Computed values

| crystal | symmetry | functional | remark | net magnetic moment [μB per formula unit] |
|---|---|---|---|---|
| PtNi2Ga | P4/mmm | WC | - | 0.64 |
| C2I13Cl5 | P1 | r2SCAN+D4 | - | 0.00 |
| dicalcium plumbide (Ca₂Pb) | Pnma | rev-vdW-DF2 | - | 0.00 |
| CrMn₂O₉Sr₃ | R3m | r2SCAN meta-GGA | another spin order may be lower | 2.00 |
| CrCuTe₂ | R3̄m | optB88-vdW | another spin order may be lower | 3.01 |
| Ba₂CoN₂ | I4/mmm | DFT-LDA | other calculations of this phase find no net moment | 0.99 |
| CsHgTl₄ | P6̄m2 | r2SCAN meta-GGA | - | 0.00 |
| grattarolaite (Fe₃O₇P) | - | HSE06 hybrid DFT | not the ground state | 15.00 |
| Al₂La₃Mg | P4/mmm | r2SCAN meta-GGA | - | 0.00 |
| LiNa₂Nb₂O₆Ta | P6₃/mmc | r2SCAN meta-GGA | - | 0.00 |
| AlF₅Hg | C2/c | r2SCAN meta-GGA | - | 0.00 |
| Bi2SeS2 | R3m | r2SCAN+rVV10 | - | 0.00 |
| KTi2F9 | P4/mmm | r2SCAN meta-GGA | - | 0.00 |
| MnFe2Ga3 | Cmmm | HSE03 | other calculations of this phase find no net moment | 8.89 |
| full-Heusler Ni₂SnTi | - | r2SCAN+D4 | - | 0.00 |
| As₂Ca₂Hg | Cmc2₁ | r2SCAN+rVV10 | - | 0.00 |
| CsCuUSe3 | Cmcm | r2SCAN+rVV10 | - | 2.00 |
| Sr2NiOsO6 | I4/m | r2SCAN meta-GGA | - | 4.0 |
| KUO3 | Pm-3m | r2SCAN meta-GGA | - | 0.00 |
| gadolinium orthogallate (GdGaO₃) | C2/m | DFT (PBEsol) | another spin order may be lower | 7.0 |
| tetragonal europium orthovanadate | I4₁/amd | BLYP | - | 6.0 |
| Ge₃IrLa₂ | P6/mmm | r2SCAN meta-GGA | - | 0.00 |
| H₃LiPt | Pm3̄m | r2SCAN meta-GGA | - | 0.00 |
| BeCu₇Lu₆Pt₁₄ | P1̄ | r2SCAN meta-GGA | - | 0.00 |
| B₂EuO₆Y | R3̄ | r2SCAN meta-GGA | - | 6.0 |
| AlFeMnNb | F4̄3m | r2SCAN+SOC | - | 4.48 |
| AgO₁₀V₄ | Cm | PBE+U | - | 1.01 |
| IrMo₃Te₅ | Pmc2₁ | r2SCAN+rVV10 | - | 0.00 |
| AsFO₄V | C2/c | r2SCAN meta-GGA | other calculations of this phase find no net moment | 0.99 |
| awaruite (FeNi₃) | - | revPBE+D3 | - | 4.79 |
| NaBaUTe3 | C2/m | DFT (PBE) | - | 0.00 |
| Nb₃Pb₂Ti₃ | R32 | revTPSS | another spin order may be lower | 0.91 |